At the PET-MAD-S 1.6 (machine-learned potential) level, the Sc-Pt-Sn compound ScPtSn [No. 186] shows a conventional cell volume of 120.9 Å³ and a number of atoms in the cell of 6.